First-principles data

Ca$_{3}$Mg$_{2}$Pd$_{4}$ [C2/m, #12]
functional: DFT (r2SCAN)
calcium 3d density of states at the Fermi energy per eV per calcium atom: 0.36
palladium 4d density of states at the Fermi energy per eV per palladium atom: 0.15

LuCuS$_{2}$ [Pnma, #62]
functional: DFT (r2SCAN)
electron polaron coupling constant α: 1.29
E$_{b}$ (electron polaron): 43 meV
conduction-band polaron mass: 0.87 mₑ
Fröhlich coupling constant α for holes: 1.32
polaron binding energy for holes: 44 meV
effective mass of the hole polaron: 1.0 mₑ

Cr$_{2}$Mn$_{3}$Al [P4/mmm, #123]
functional: DFT (r2SCAN)
total magnetic moment per atom: 0.81 μB/atom

Y$_{3}$Co$_{4}$ [Immm, #71]
functional: DFT (r2SCAN)
mean atoms-in-molecules (AIM) charge on Y: 1.55 e
mean atoms-in-molecules (AIM) charge on Co: -1.16 e

Co$_{2}$O(PO$_{4}$) [C2/c, #15]
functional: r²SCAN+U
principal component of the electric field gradient at the phosphorus site: 1.30 ×10²¹ V/m²
electric field gradient asymmetry η at the phosphorus nucleus: 0.75

Y$_{6}$RuS$_{4}$ [Cmcm, #63]
functional: DFT (r2SCAN)
bulk elastic modulus: 84 GPa

CoCu$_{14}$Al [Amm2, #38]
functional: DFT (r2SCAN)
cobalt 3d density of states at the Fermi energy per eV per cobalt atom: 1.00
copper 3d density of states at the Fermi energy per eV per copper atom: 0.095
aluminum 3p density of states at the Fermi energy per eV per aluminum atom: 0.33

Y$_{2}$SnI$_{2}$ [P$\bar{3}$m1, #164]
functional: hybrid DFT (HSE06)
theoretical min. direct gap: 0.83 eV
theoretical band gap in the presence of spin-orbit coupling: 0.06 eV
theoretical direct band gap with SOC: 0.81 eV

TiNb$_{2}$Ge$_{2}$ (100) surface [P4/mbm, #127], 10.1 Å film
functional: DFT (r2SCAN)
electronic density of states near the Fermi level (within about 0.2 eV): 0.760 states/eV per atom

Co$_{2}$MnFeS$_{4}$ [I$\bar{4}$, #82], neutral sulfur vacancy, S-rich
functional: DFT (r2SCAN)
E$_{f}$: 4.17 eV

NiPdF$_{5}$ [P$\bar{1}$, #2]
functional: r²SCAN+U
elastic constant C$_{45}$: 13.3 GPa
elastic constant C$_{46}$: 0.7 GPa
elastic constant C$_{56}$: 8.3 GPa

calciotantite (CaTa$_{4}$O$_{11}$), tungsten replacing tantalum
functional: the study of a defect in HSE06 (on r²SCAN's structures)
defect acceptor ionization energy E$_{A}$ − E$_{V}$ calculated with HSE06: 4.19 eV
HSE06 trap depth of the deepest defect level, relative to the nearest band edge: 1.36 eV
dopant donor ionisation energy from the conduction-band edge calculated with HSE06: 1.36 eV

In$_{5}$Sb [P$\bar{6}$2m, #189]
functional: DFT (r2SCAN)
5s-projected electron count per In site in the occupied bands: 1.4
normalized first moment of the occupied In 5s projected density of states about E$_{F}$: -4.40 eV
5p-projected electron count per In site in the occupied bands: 1.6
normalized first moment of the occupied In 5p projected density of states about E$_{F}$: -3.75 eV
5s-projected electron count per Sb site in the occupied bands: 1.7
normalized first moment of the occupied Sb 5s projected density of states about E$_{F}$: -8.75 eV

CaZnAsF [P4/nmm], electrons
functional: r²SCAN with spin–orbit coupling
largest ratio of power factor to scattering time at 300 K: 6.4 ×10¹⁰ W/(m K² s)
largest ratio of power factor to scattering time at 600 K: 24 ×10¹⁰ W/(m K² s)
largest ratio of power factor to scattering time at 900 K: 53 ×10¹⁰ W/(m K² s)

BiClF$_{2}$ [Cmcm, #63]
functional: r²SCAN shifted to the HSE06 gap with spin–orbit coupling
zero-frequency electronic refractive index: 2.15
electronic contribution to the dielectric constant: 4.60
optical constant n at 589 nm: 2.24
long-wavelength birefringence: 0.443
birefringence value (Δn) at λ = 589 nm: 0.556
Abbe coefficient: 15

Sc$_{2}$Ni$_{2}$Ga$_{3}$ [C2/m, #12]
functional: DFT (r2SCAN)
absorption cross section per particle volume (C$_{abs}$/V) for a small sphere immersed in water, 400 to 700 nm: 17 μm²/μm³
absorption cross section per particle volume (C$_{abs}$/V) for a small sphere immersed in water, 700 to 1350 nm: 6.1 μm²/μm³